DFT results

| compound | symmetry | theory | result |
|---|---|---|---|
| In5NSb4 | #160 | PET-OMat-S (machine-learned potential) | volume of the conventional unit cell (hexagonal axes) 971.9 Å³; number of formula units Z 3; volume per atom 32.40 Å³ |
| CdMgSe2 | #156 | DFT-r2SCAN | unit cell volume 440.8 Å³; number of formula units Z 4 |
| zinc-blende BeSe | F-43m | PET-MAD-S 1.6+D3(BJ) (machine-learned potential) | cell volume V (Z = 4) 135.3 Å³ |
| BaF6NaRb2 | #225 | DFT-r2SCAN | cell volume V (Z = 4) 807.0 Å³ |
| RbBr2 | C2/m | r2SCAN+rVV10 | volume of the conventional unit cell (12 atoms) 413.3 Å³ |
| MoSi2-type Zr2Pd | I4/mmm | DFT-PBEsol | unit cell volume (6 atoms) 116.4 Å³; volume per atom 19.41 Å³ |
| Al7Fe2LaMg | #55 | DFT-r2SCAN | volume of the unit cell 757.7 Å³; number of atoms in the cell 44 |
| C4Hf3Ti | #221 | DFT-r2SCAN | volume of the conventional unit cell 95.77 Å³; number of formula units Z 1; volume per atom 11.97 Å³ |
| wurtzite AlN | - | DFT-r2SCAN | unit cell volume (Z = 2) 41.80 Å³ |
| Fe3(PO4)2F2 | C2 | r2SCAN+U | unit-cell volume 721.8 Å³; number of atoms in the cell 60 |
| FH3K2Mg | #71 | DFT-r2SCAN | volume of the unit cell 217.2 Å³; number of formula units Z 2; volume per atom 15.51 Å³ |
| AuI4Li3 | #38 | PET-OMat-S (machine-learned potential) | cell volume 537.6 Å³; number of atoms in the cell 16 |